r2SCAN with HSE06 band edges predicts that the Sc5Si3–Si (110) interface, with Ga segregation (remark: this method failed its lab check) has a Schottky barrier Φn of 0.27 eV and a Schottky barrier Φp of 0.85 eV.

r2SCAN with HSE06 band edges gives VSi2 on Si(111), with segregated Mo (remark: this method failed its lab check) a Schottky barrier Φn of 0.60 eV and a Schottky barrier Φp of 0.52 eV.

r2SCAN with hybrid band edges predicts that amorphous Al1O0.33N0.78 on 4H-SiC (remark: a learned potential made the glass; this method failed a lab check: barrier for electrons) has an electron barrier from 4H-SiC into Al1O0.33N0.78 of 0.542 eV.

r2SCAN with HSE06 band edges predicts that the Ti2Cu3–Si (111) interface (remark: this method failed its lab check) has a Schottky barrier Φn of 0.38 eV and a Schottky barrier Φp of 0.74 eV.

r2SCAN with HSE06 band edges predicts that the NiSi–c-BN (001) interface (remark: this method failed its lab check) has a Schottky barrier Φn of 2.94 eV and a Schottky barrier Φp of 2.84 eV.

r2SCAN with hybrid band edges gives amorphous Sc0.8Al0.2O1.5 on GaN (remark: a learned potential made the glass; this method failed a lab check: barrier for electrons) an electron barrier from GaN into Sc0.8Al0.2O1.5 of 1.94 eV.

r2SCAN+rVV10 with HSE06 band edges predicts that Pb(001) on SnO(001) (litharge structure) has a Schottky barrier Φn of -0.16 eV.

r2SCAN+rVV10 with HSE06 band edges predicts that the hexagonal Zr (10-11)/cubic VFeSb (110) interface (remark: this method failed a lab check: a barrier's change between two metals on one substrate) has a Schottky barrier Φn of 0.62 eV and a Schottky barrier Φp of 0.82 eV.

r2SCAN+rVV10 with HSE06 band edges predicts that the cubic SrHg (110)/rhombohedral BaSiF6 (11-20) interface (remark: this method failed a lab check: a barrier's change between two metals on one substrate) has a Schottky barrier Φn of 2.36 eV and a Schottky barrier Φp of 7.95 eV.

r2SCAN with HSE06 band edges predicts that Yb3Ge5 on AlGaAs2(001) (remark: this method failed a lab check: a barrier's change between two contacts on one III–V crystal; this method failed a lab check: a barrier's change between two nitrides or other such compounds on Si or Ge) has a Schottky barrier Φn of 0.59 eV and a Schottky barrier Φp of 1.15 eV.

r2SCAN+rVV10 with HSE06 band edges predicts that Mo(110) on Al-ended LiAlO2(101) (γ-LiAlO2 structure) has a Schottky barrier Φn of 2.89 eV.

r2SCAN+rVV10 with HSE06 band edges predicts that the cubic TaN (100)/tetragonal SnF4 (001) interface (remark: this method failed a lab check: a barrier's change between two metals on one substrate) has a Schottky barrier Φn of -0.03 eV and a Schottky barrier Φp of 5.58 eV.

r2SCAN+rVV10 with HSE06 band edges predicts that the cubic Ag (110)/trigonal SiO2 (01-11) interface (remark: this method failed a lab check: a barrier's change between two metals on one substrate) has a Schottky barrier Φn of 4.03 eV and a Schottky barrier Φp of 3.83 eV. As measured, Ag on SiO2 (amorphous) has a Schottky barrier for electrons of 4.2 eV (film).

r2SCAN+rVV10 with HSE06 band edges gives the cubic Au (110)/tetragonal AlInAs2 (100) [zincblende (110)] interface (remark: this method failed a lab check: a barrier's change between two metals on one substrate) a Schottky barrier Φn of 0.693 eV and a Schottky barrier Φp of 0.705 eV.

r2SCAN+rVV10 with HSE06 band edges predicts that the tetragonal ZrAl3 (001)/tetragonal BaSrTi2O6 (110) [perovskite (100)] interface (remark: this method failed a lab check: a barrier's change between two metals on one substrate) has a Schottky barrier Φn of 0.150 eV and a Schottky barrier Φp of 3.16 eV.

r2SCAN with hybrid band edges predicts that an amorphous Y0.6Si0.4O1.24N0.31/4H-SiC stack (remark: a learned potential made the glass; this method failed a lab check: barrier for electrons) has an electron barrier from 4H-SiC into Y0.6Si0.4O1.24N0.31 of 1.00 eV.

r2SCAN with HSE06 band edges predicts that the Ti2N–c-BN (110) interface (remark: this method failed its lab check) has a Schottky barrier Φn of 2.38 eV and a Schottky barrier Φp of 3.40 eV.

r2SCAN+rVV10 with HSE06 band edges gives the orthorhombic SrNbO3 (010)/trigonal SrZn2P2 (10-11) interface (remark: this method failed a lab check: a barrier's change between two metals on one substrate) a Schottky barrier Φn of 0.57 eV and a Schottky barrier Φp of 0.88 eV.

r2SCAN+rVV10 with HSE06 band edges predicts that the GaN (11−20) (wurtzite structure)/Zn (0001) interface has a Schottky barrier Φn of 1.08 eV.

r2SCAN+rVV10 with HSE06 band edges gives P63/mmc AuSn(10-10) on Fd-3m Gd2Ti2O7(110) (remark: this method failed a lab check: a barrier's change between two metals on one substrate; 4f levels left out) a Schottky barrier Φn of 0.65 eV and a Schottky barrier Φp of 3.84 eV.

r2SCAN with HSE06 band edges predicts that the Al–AlGaAs2 (110) interface (remark: this method failed a lab check: a barrier's change between two contacts on one III–V crystal; this method failed a lab check: a barrier's change between two nitrides or other such compounds on Si or Ge) has a Schottky barrier Φn of 0.88 eV and a Schottky barrier Φp of 0.86 eV.

r2SCAN with hybrid band edges predicts that an amorphous SixZr1−xO2 (x = 0.6)/4H-SiC stack (remark: a learned potential made the glass; this method failed a lab check: barrier for electrons) has an electron barrier from 4H-SiC into Si0.6Zr0.4O2 of 2.014 eV.

r2SCAN+rVV10 with HSE06 band edges predicts that the hexagonal LaGa2 (0001)/trigonal ZrSe2 (0001) interface (remark: this method failed a lab check: a barrier's change between two metals on one substrate) has a Schottky barrier Φn of 0.14 eV and a Schottky barrier Φp of 0.71 eV.

r2SCAN+rVV10 with HSE06 band edges predicts that the hexagonal WC (10-10)/cubic SrTiO3 (110) interface (remark: this method failed a lab check: a barrier's change between two metals on one substrate) has a Schottky barrier Φn of 0.12 eV and a Schottky barrier Φp of 3.22 eV.